{"formula": "hexagonal Te1 Zn1", "sg": "No. 181", "case": "uniaxially strained by -0.8% along [11̄00]", "xc": "HSEsol", "calculated band gap [eV]": 1.29, "lab value": "unstrained Te1 Zn1 (cubic, F-43m): band gap 2.2 eV (298 K)"}
{"formula": "monoclinic Cs2 Li2 O4 Pt1", "sg": "No. 12", "xc": "r²SCAN+D3(BJ)-ATM", "lowest optical phonon at the zone centre (negative if imaginary) [cm⁻¹]": 55.61}